DFT results

When GaZn₂AgSe₄ [Pm, #6] is calculated with DFT (r2SCAN), the volume of the unit cell (8 atoms) is 191.9 Å³.
We ran DFT-PBEsol on A15 triniobium germanide and found that its unit cell volume is 135.0 Å³ and its number of atoms in the cell is 8.
When MoTi₃Si₈ [C222, #21] is calculated with DFT-PBEsol, the unit cell volume (Z = 2) is 327.8 Å³ and the volume per atom is 13.66 Å³.
We ran sX-LDA on MgSnSe₂ [P6₃mc, #186] and found that its unit-cell volume is 215.7 Å³ and its number of formula units Z is 2.
We ran DFT (r2SCAN) on ZnK₂RbCsAs₂ [R3m, #160] and found that its conventional cell volume (hexagonal axes) is 846.2 Å³ and its number of formula units Z is 3.
When Ni₂CeBaAs₂ [P3̄m1, #164] is calculated with DFT (r2SCAN), the unit cell volume (6 atoms) is 127.8 Å³.
We ran r2SCAN+U on WSc₃O₇ [C222₁, #20] and found that its unit-cell volume is 502.9 Å³, its number of atoms in the cell is 44 and its volume per atom is 11.43 Å³.
When In₂Sc₃Lu₂N₇ [R3m, #160] is calculated with DFT (r2SCAN), the conventional cell volume (hexagonal axes) is 516.1 Å³ and the number of atoms in the cell is 42.
When TiPbF₆ [Fm3̄m, #225] is calculated with DFT-PBEsol, the cell volume is 641.7 Å³ and the number of atoms in the cell is 32.
We ran DFT (r2SCAN) on ordered LiBa₁.₅Ca₀.₅SiN₃ [Cc, #9] and found that its volume of the unit cell (56 atoms) is 902.2 Å³.
We ran PET-OMat-S (machine-learned potential) on Mn2Hg3Se2Te3 [C2/m] and found that its cell volume V (Z = 2) is 529.5 Å³.
When AlNbO₄ (aluminum orthoniobate) [Cmc2₁, #36] is calculated with DFT (r2SCAN), the unit-cell volume is 286.4 Å³, the number of formula units Z is 4 and the volume per atom is 11.93 Å³.
We ran DFT-PBEsol on Al₂GaNP₂ [Imm2, #44] and found that its conventional cell volume (Z = 2) is 200.4 Å³.
We ran DFT-PBEsol on RuSi₂ [Fm3̄m, #225] and found that its unit cell volume (12 atoms) is 179.2 Å³.
We ran AM05 on Zn2GaBiO6 [R3] and found that its unit cell volume (hexagonal axes, Z = 3) is 333.7 Å³ and its volume per atom is 11.12 Å³.
We ran DFT (r2SCAN) on Ga₃Au₈La₃ [C2/m, #12] and found that its unit-cell volume is 591.6 Å³, its number of atoms in the cell is 28 and its volume per atom is 21.13 Å³.
When Zr₂HfSe₆ [P3̄m1, #164] is calculated with DFT-PBEsol, the volume of the unit cell (9 atoms) is 203.5 Å³ and the volume per atom is 22.61 Å³.
We ran DFT-PBEsol on ordered Sn₀.₂₅Ge₀.₁₂₅Si₀.₆₂₅ [P3m1, #156] and found that its conventional cell volume (8 atoms) is 189.2 Å³.
We ran DFT (r2SCAN) on Pt₅Ba₆Te₁₆ [C2/m, #12] and found that its unit-cell volume is 1882 Å³ and its number of formula units Z is 2.
When InGaAsSb [Pm] is calculated with DFT-PBE, the conventional cell volume (8 atoms) is 238.2 Å³.
We ran hybrid DFT (HSE06) on AlCr₂N [P6₃/mmc, #194] (remark: doubtful) and found that its volume of the conventional unit cell (Z = 2) is 98.44 Å³.
When LiNbO3-type magnesium metastannate is calculated with hybrid DFT (HSE06), the cell volume V (hexagonal axes, 30 atoms) is 332.1 Å³.
We ran DFT (r2SCAN) on InHg₃Ba₄ [I4/mmm, #139] and found that its unit-cell volume is 590.1 Å³ and its number of formula units Z is 2.
We ran DFT-PBEsol on RhOsSr₂O₆ [R3̄, #148] and found that its conventional cell volume (hexagonal axes, Z = 3) is 364.3 Å³.
When Cr₂Se₃S [Cm, #8] is calculated with r2SCAN+rVV10 (remark: doubtful: it relaxed to a cell whose proportions differ from the given one's by over 8%), the volume of the conventional unit cell is 472.5 Å³ and the number of formula units Z is 4.
We ran DFT (r2SCAN) on LiMgAlH6 [P-421m] and found that its cell volume V (Z = 2) is 162.7 Å³.
We ran r2SCAN+rVV10 on GaHgBr [P3m1, #156] and found that its unit cell volume is 85.56 Å³ and its number of atoms in the cell is 3.
We ran TM on Ba2La2O2SeS2 [C2/m] and found that its unit cell volume is 469.2 Å³ and its number of formula units Z is 2.
We ran PET-OMat-S (machine-learned potential) on NbTa [P2₁/m, #11] and found that its volume of the unit cell is 73.21 Å³, its number of formula units Z is 2 and its volume per atom is 18.30 Å³.
When HgCsF [P4/nmm, #129] is calculated with hybrid DFT (HSE06) (remark: doubtful: it relaxed to a cell whose proportions differ from the given one's by over 8%), the cell volume V (6 atoms) is 198.9 Å³.
We ran DFT (r2SCAN) on YLa₂O₄ [R3̄m, #166] and found that its cell volume (hexagonal axes) is 334.5 Å³ and its number of atoms in the cell is 21.
When BiCuSbAs [P4/mmm, #123] is calculated with DFT (r2SCAN), the volume of the unit cell is 92.76 Å³ and the number of atoms in the cell is 4.